formula, symmetry, method, result
La₂Rh₃AgSn₄, P4̄m2, DFT-r2SCAN, unit cell volume 224.9 Å³; number of atoms in the cell 10; volume per atom 22.49 Å³
AlSc₂N₃, P3̄m1, LAK, unit cell volume (6 atoms) 63.39 Å³
Ba₂Sn₃O₈, C2/m, HISS, unit cell volume 412.9 Å³; number of formula units Z 2; volume per atom 15.88 Å³
Ag₃TaSe₄, P4̄3m, optB88-vdW, unit cell volume (Z = 1) 247.5 Å³; volume per atom 30.94 Å³
LuV₃₁C₃₁H, C2/m, DFT-r2SCAN, unit cell volume 1158 Å³; number of atoms in the cell 128; volume per atom 9.050 Å³
Mg₂Ge₃, Pnnm, TPSS, unit cell volume 211.5 Å³; number of formula units Z 2
ordered Ba₀.₅Sr₀.₅HgP, P3̄m1, MS-PBEl, unit cell volume (6 atoms) 165.4 Å³; volume per atom 27.57 Å³
Mn₄GeAs, P4mm, DFT-r2SCAN, unit cell volume (Z = 1) 93.66 Å³; volume per atom 15.61 Å³
Ge₂SSe₃, P3m1, PBE+D3(BJ), unit cell volume 129.4 Å³; number of formula units Z 1; volume per atom 21.56 Å³
BiSb, F-43m, DFT-PBE, unit cell volume 364.6 Å³; number of atoms in the cell 8
PdAu₃, I4/mmm, PET-OMAD-S (machine-learned potential), unit cell volume (8 atoms) 130.0 Å³
ScGa3Al3N7, Cm, DFT-r2SCAN, unit cell volume 318.8 Å³; number of formula units Z 2; volume per atom 11.39 Å³